Q: What does HSE06 with spin–orbit coupling give for n-type carriers in α-AlLiH4?
A: The Seebeck coefficient at 300 K (doping 1e+18 per cm³) is -515 μV/K, the Seebeck coefficient at 300 K (doping 1e+19 per cm³) is -319 μV/K, the Seebeck coefficient at 300 K (doping 1e+20 per cm³) is -147 μV/K and the Seebeck coefficient at 300 K (doping 1e+21 per cm³) is -59 μV/K.

Q: What does HSE06 give for MgCaO4 (P21/c) (P-1 ordering, 67% unlike pairs)?
A: The calculated band gap is 5.88 eV.

Task: estimate the r2SCAN result for Ba2Cu5Si4 (C2/m).
Answer: absorption of a small sphere in water (400 to 700 nm) 18 μm²/μm³ and absorption of a small sphere in water (700 to 1350 nm) 6.4 μm²/μm³

Q: What does r2SCAN give for OsLa3O7 (Cmcm)?
A: The density is 7.22 g/cm³ and the cohesive energy is 6.58 eV/atom.

Q: What does r2SCAN give for Al3Pt4MgCa2 (P-4m2)?
A: The states at Fermi level with spin-orbit coupling is 0.37 per eV per atom and the cohesive energy with spin-orbit coupling is 4.74 eV/atom.

Task: estimate the r²SCAN+rVV10 result for the (101) facet of Bi4Ba10O3 (I4/mmm) (outermost layer half a plane of BaO, subsurface Ba and Bi).
Answer: work function 2.07 eV

Task: estimate the r²SCAN+rVV10 result for NaCl-type MgSe (NM calculation).
Answer: density 4.23 g/cm³ and cohesive energy 3.73 eV/atom
In experiments on MgSe (halite type, Fm-3m), the density is 4.27 g/cm³. In experiments on MgSe (phase not stated), the cohesive energy is 662 kJ/mol, or 3.43 eV per atom (heats of formation).

Q: What does r²SCAN+rVV10 give for Rb5I4Cl (Immm)?
A: The electron mass (along c) is 0.36 m_e, the electron mass (along b) is 0.36 m_e and the electron mass (along a) is 0.38 m_e.

Task: estimate the r²SCAN with spin–orbit coupling result for n-type carriers in Zn4P6N12Te (I-43m).
Answer: Seebeck coefficient at 300 K (doping 1e+18 per cm³) -580 μV/K, Seebeck coefficient at 300 K (doping 1e+19 per cm³) -383 μV/K, Seebeck coefficient at 300 K (doping 1e+20 per cm³) -196 μV/K and Seebeck coefficient at 300 K (doping 1e+21 per cm³) -58 μV/K

Q: What does r2SCAN give for RhFe4Mo (F-43m)?
A: The calculated band gap is 0.00 eV.

Q: What does r2SCAN give for Co3La2 (Cmce)?
A: The electrons per atom (filled shells, La 5d) is 2.5, the band centre from the Fermi level (filled shells, La 5d) is -2.18 eV, the electrons per atom (filled shells, La 4f) is 0.2, the band centre from the Fermi level (filled shells, La 4f) is -1.63 eV, the electrons per atom (filled shells, Co 3d) is 7.8 and the band centre from the Fermi level (filled shells, Co 3d) is -2.43 eV.

Task: estimate the r2SCAN result for CdAgNaF4 (Imma).
Answer: energy of formation -2.19 eV per atom

Q: What does PBEsol give for Pd2HfMg (Fm-3m) (+3% biaxial (111) strain at constant perpendicular cell length)?
A: The lowest optical phonon at the zone centre (negative if imaginary) is 77.01 cm⁻¹.

Q: What does perturbation theory (r²SCAN) give for HgZn3Te4 (Pmn21)?
A: The electronic permittivity, as AMSET was given it is 8.6.

Q: What does r²SCAN shifted to the HSE06 gap give for Zr2ON2 (P1)?
A: The refractive index at 589 nm (at 56° from b) is 2.66, the refractive index at 589 nm (at 37° from b) is 2.69 and the refractive index at 589 nm (at 32° from a) is 2.71.

Q: What does SG4 give for Cs3SeO4H (P-43m)?
A: The static permittivity is 7.6.

Q: What does PBEsol give for PbFeBa2C6 (P4/mmm)?
A: The density of states within about 0.2 eV of the Fermi level is 0.825 states/eV per atom, the spin polarisation near the Fermi level is 17.72 % and the largest spin moment on one atom is 1.379 μB.

Task: estimate the r²SCAN with spin–orbit coupling result for Pd8Co (I4/mmm).
Answer: orbital moments (spins along c, Co) 0.085 μB and orbital moments (spins along [110], Co) 0.078 μB

Q: What does r2SCAN give for a Mg_Zn center (5-fold site) in Zn8Cu3Ca3 (C2/m) (site fraction 1/16)?
A: The lattice constant a is 13.28 Å, the lattice constant b is 9.269 Å, the lattice constant c is 4.278 Å, the mean distance from the doped site to its 5 nearest neighbours is 2.711 Å and the change in volume per atom is 2.066 %.

Task: estimate the r2SCAN result for Mo3Sc4 (Cmme).
Answer: electrons per atom (filled shells, Sc 3d) 1.8, band centre from the Fermi level (filled shells, Sc 3d) -1.30 eV, electrons per atom (filled shells, Mo 4d) 5.4 and band centre from the Fermi level (filled shells, Mo 4d) -1.85 eV

Q: What does r²SCAN+rVV10 give for ScNaK2I6 (R3)?
A: The energy above hull is 28 meV/atom, the cohesive energy is 3.11 eV/atom, the density is 3.79 g/cm³ and the formation energy with spin-orbit coupling is -1.503 eV/atom.

Q: What does r2SCAN give for TiY5As6 (C2/m)?
A: The unscreened plasma energy of free electrons is 2.72 eV, the least unscreened plasma energy over polarisations is 2.55 eV, the lowest plasmon is 16.65 eV, the sunlight absorbed by an opaque piece is 61 %, the daylight through a 10 nm film is 34 % and the width of hyperbolic range is 0.00 eV.

Task: estimate the HSE06 result for a Br_S center in BiS2 (C2/m) (4i position, fractional coordinates 0.16, 0, 0.84).
Answer: transition level above valence band (+1/-1) 1.30 eV and transition level below conduction band (+1/-1) 0.40 eV

Q: What does r2SCAN give for CaGeP (P4/nmm)?
A: The mean Bader basin volume (Ca) is 13.6 Å³, the mean Bader basin volume (Ge) is 23.4 Å³ and the mean Bader basin volume (P) is 31.5 Å³.